{"compound": "Pt₂Ni₃Co", "space_group": "P3m1", "method": "DFT-r2SCAN", "lowest optical phonon at the zone centre (negative if imaginary) [cm⁻¹]": 35.75}